Computed values

NbPt3 [I4/mmm] by optB88-vdW => heat of formation -0.7 eV per atom
double perovskite Sr2GdSbO6 by r²SCAN => phonon cut-off frequency ν_max 729 cm⁻¹, mean phonon frequency 303 cm⁻¹, equivalent Debye temperature for the first phonon frequency moment 581 K, widest gap in the phonon density of states 71 cm⁻¹, E_ZPE 56.3 meV atom⁻¹, specific heat at constant volume at 298 K 0.369 J/g·K